Computed values

RhIrPt2 (I-4m2) by DFT-r2SCAN => mean interband ε2 from 800 to 2500 nm 109
HfInSe2 (R3m) by r2SCAN+rVV10 => field gradient Vzz (In) 12.3 ×10²¹ V/m², field gradient's asymmetry (In) 0.00, quadrupole coupling size (In) 230 MHz, highest NQR line (In) 38.3 MHz, field gradient Vzz (Hf) -7.01 ×10²¹ V/m², field gradient's asymmetry (Hf) 0.00